ferrous tantalate (space group P42/mnm) | DFT-HSE06 | thermal-conductivity-weighted median phonon mean free path at 300 K from HSE06 BTE calculations 20.6 nm | τ_4ph⁻¹/τ_tot⁻¹ for heat-carrying phonons at T = 300 K (HSE06, Boltzmann equation) 13.0 %